Within PBEsol, Cd2InVAs4 (I-4, No. 82) (+0.75% biaxial strain parallel to (001)) is found to have a calculated energy band gap of 0.00 eV.
Within r2SCAN+rVV10, Cs2PuCl4F2 (C2/m, No. 12) is found to have a 300 K effective density of valence-band states NV of 1.2e+21 cm⁻³, a VB1–VB2 splitting in the spin channel of the VBM of 0.00 eV and a magnitude of the VBM offset between spin channels of 0.91 eV.
Within r2SCAN, Y2AsO (Pmmn) is found to have an unscreened Drude ħω_p of 2.23 eV, a minimum principal-axis bare plasma energy ħω_p,min of 0.25 eV, an energy of the lowest plasmon mode of 0.82 eV, an interband transition threshold of 0.85 eV, a width of the transparent window on the high-energy side of the plasmon of 0.03 eV and a percentage of solar radiation absorbed by an opaque slab of 68 %.
Within r2SCAN+rVV10, rhombohedral B(01-12) grown on HfO2(001) [Pbca] is found to have an ideal work of separation of 2.58 J m-2, a closest atomic contact across the interface of 1.41 Å and an interface dipole potential of -0.0577 eV.
Al2Te4Se (I4/m, No. 87) was studied in PBEsol, where its E_f equals -0.27 eV/atom.
Within r2SCAN shifted to the HSE06 gap, RbNaOsF6 (P312) is found to have a calculated onset–gap separation (E_onset − E_gap) of 0.03 eV, a direct-transition absorption onset at α = 10 × 10⁴ cm⁻¹ of 7.11 eV, an absorption coefficient at 589 nm from direct transitions of 0.00 per μm and an ideal solar cell efficiency for a 0.5 μm thick absorber with direct absorption only of 2.2 %.
Electrons in BaSrCaWO6 (P-1, No. 2) was studied in HSE06+SOC, where its thermopower at 900 K for a doping level of 1e+18 cm⁻³ equals -750 μV K⁻¹, its thermopower at 900 K for a doping level of 1e+19 cm⁻³ equals -551 μV K⁻¹, its thermopower at 900 K for a doping level of 1e+20 cm⁻³ equals -355 μV K⁻¹ and its thermopower at 900 K for a doping level of 1e+21 cm⁻³ equals -169 μV K⁻¹.
ZrSiC2 (R3m) was studied in PBEsol, where its harmonic mean of the directional hole effective masses equals 0.774 mₑ.
Within rev-vdW-DF2, Pb2CdBr6 (P-31m, No. 162) (uniaxially strained by -1.5% along [11-20]) is found to have a strain energy per atom of 0.642 meV atom⁻¹ and an applied uniaxial stress (σ > 0 for tension) of -0.361 GPa.
Nitrogen in an interstitial position (N_i) in a-Sc40O60 (at.%) (site average) was studied in HSE06 (remark: this method missed its lab check; a learned potential made the glass), where its vertical (Franck–Condon) +1 → 0 transition level above the VBM equals 4.61 eV, its energy separation from the vertical +1 → 0 level up to the conduction band edge equals 0.84 eV, its vertical (Franck–Condon) 0 → +1 transition level above the VBM equals 0.63 eV, its energy separation from the vertical 0 → +1 level up to the conduction band edge equals 4.84 eV, its vertical (Franck–Condon) 0 → -1 transition level above the VBM equals 4.24 eV and its energy separation from the vertical 0 → -1 level up to the conduction band edge equals 1.22 eV.
CaZrAsPO8 (Cm) was studied in PBEsol, where its mean clamped-ion dielectric constant equals 3.334 and its polarization-averaged long-wavelength refractive index equals 1.826.
NiRuAs4 (P2/m, No. 10) was studied in r2SCAN, where its elastic modulus c44 equals 69.2 GPa, its elastic modulus c55 equals 123 GPa, its elastic modulus c66 equals 115 GPa, its elastic modulus c15 equals -6.3 GPa, its elastic modulus c25 equals 1.3 GPa and its elastic modulus c35 equals 7.5 GPa.
NiIn2SnTe (P4/mmm, No. 123) was studied in r2SCAN+rVV10, where its calculated energy band gap equals 0.00 eV.
A random alloy of TixV1−xO2 (x = 0.938) (Pbca, No. 61) was studied in r2SCAN, where its average titanium–oxygen nearest-neighbour (NN) separation equals 1.96 Å and its average vanadium–oxygen nearest-neighbour (NN) separation equals 1.94 Å.
Within r2SCAN, NiRhF6(01-12) (R-3, No. 148) (outermost layer a half layer of F, subsurface 2 F and NiRh) is found to have an on-site magnetic moment μ of the outermost Rh atoms of 0.55 μB and an on-site magnetic moment μ of the outermost Ni atoms of 1.69 μB.
Within OFR2, CdI2-type HfTe2 (uniaxially strained by -0.8% along [11-20]) is found to have a calculated energy band gap of 0.00 eV.
Within r2SCAN, Li3Ir(331) (Fm-3m, No. 225) is found to have an electron work function of 2.91 eV.
Within r2SCAN, RbCoC4O4 (C2/c) is found to have an elastic modulus c44 of 6.7 GPa, an elastic modulus c55 of 5.4 GPa, an elastic modulus c66 of 3.5 GPa, an elastic modulus c15 of 1.5 GPa, an elastic modulus c25 of -0.1 GPa and an elastic modulus c35 of 0.8 GPa.
Fr2C2O4·H2O (C2/c, No. 15) was studied in r2SCAN, where its calculated energy band gap equals 3.92 eV.
Within r2SCAN+U+rVV10, C2H18MnN2O12S2 (P-1, No. 2) is found to have an energy above the convex hull of 47 meV atom⁻¹ and a crystallographic density Dx of 2.01 g/cm^3.
Within PBEsol, TaNb2Cr2Mo (Cmmm, No. 65) (ε_biax = +2.4% in the (010) plane, all other strains zero) is found to have an electronic DOS in a window of about ±0.2 eV centered on the Fermi energy of 0.833 states/eV per atom, a strain energy per atom of 26.12 meV atom⁻¹ and a mean in-plane stress σ∥ (positive = tensile) of 10.84 GPa.
Within r2SCAN with HSE06 band edges, a germanium monovacancy (V_Ge) in olivine-type Mg2GeS4 (under the most favorable growth conditions for the defect) (remark: further charges may be stable) is found to have a formation energy at the VBM for charge state +3 of -0.20 eV, a formation energy at the VBM for charge state +2 of -0.66 eV, a formation energy at the VBM for charge state +1 of 0.72 eV, a formation energy at the VBM for charge state 0 of 2.36 eV, a formation energy at the VBM for charge state -1 of 5.33 eV and a formation energy at the VBM for charge state -2 of 7.54 eV.
K2IrTa3O12 (R-3m, No. 166) was studied in r2SCAN, where its ⟨q_Bader⟩(K) equals 0.93 e, its ⟨q_Bader⟩(Ir) equals 2.52 e, its ⟨q_Bader⟩(Ta) equals 3.06 e and its ⟨q_Bader⟩(O) equals -1.13 e.
Within r2SCAN with HSE06 band edges, interstitial O in RbTmO2 (R-3m) (in the growth that favours it most) is found to have a formation energy at the VBM for charge state +2 of 1.62 eV, a formation energy at the VBM for charge state +1 of 1.32 eV, a formation energy at the VBM for charge state 0 of 2.27 eV, a formation energy at the VBM for charge state -1 of 5.50 eV and a formation energy at the VBM for charge state -2 of 8.75 eV.